{"compound": "Ca8PtN4", "space_group": "F-43m", "method": "r2SCAN", "E_hull [meV atom⁻¹]": 88, "cohesive energy per atom [eV atom⁻¹]": 4.04, "crystallographic density D_x [g cm⁻³]": 3.24, "formation enthalpy with spin-orbit coupling [eV atom⁻¹]": -0.828}
{"compound": "rhombohedral Ca2LiNaCl6", "space_group": "R3", "method": "r2SCAN+rVV10", "E_hull [meV atom⁻¹]": 21, "cohesive energy per atom [eV atom⁻¹]": 4.02, "crystallographic density D_x [g cm⁻³]": 2.21}
{"compound": "LiCa2CoN2", "space_group": "P42/mnm", "method": "r2SCAN", "E_hull [meV atom⁻¹]": 0.0, "cohesive energy per atom [eV atom⁻¹]": 4.13, "crystallographic density D_x [g cm⁻³]": 3.15}
{"compound": "C5H6MnN8", "space_group": "Fdd2", "method": "r2SCAN+rVV10", "E_hull [meV atom⁻¹]": 303, "cohesive energy per atom [eV atom⁻¹]": 4.66, "crystallographic density D_x [g cm⁻³]": 1.81}
{"compound": "orthorhombic MgCaBaAs2", "space_group": "Cmc21", "method": "r2SCAN+rVV10", "E_hull [meV atom⁻¹]": 0.0, "cohesive energy per atom [eV atom⁻¹]": 3.79, "crystallographic density D_x [g cm⁻³]": 4.18}
{"compound": "rhombohedral Rb2GeTe3O12", "space_group": "R-3m", "method": "r2SCAN", "E_hull [meV atom⁻¹]": 0.0, "cohesive energy per atom [eV atom⁻¹]": 4.00, "crystallographic density D_x [g cm⁻³]": 5.43, "formation enthalpy with spin-orbit coupling [eV atom⁻¹]": -1.416}
{"compound": "Ca5As2OS", "space_group": "Cmc21", "method": "r2SCAN", "E_hull [meV atom⁻¹]": 93, "cohesive energy per atom [eV atom⁻¹]": 4.41, "crystallographic density D_x [g cm⁻³]": 3.17}
{"compound": "orthorhombic BiLiCs2", "space_group": "Cmcm", "method": "r2SCAN+rVV10", "E_hull [meV atom⁻¹]": 2, "cohesive energy per atom [eV atom⁻¹]": 2.01, "crystallographic density D_x [g cm⁻³]": 4.49, "formation enthalpy with spin-orbit coupling [eV atom⁻¹]": -0.569}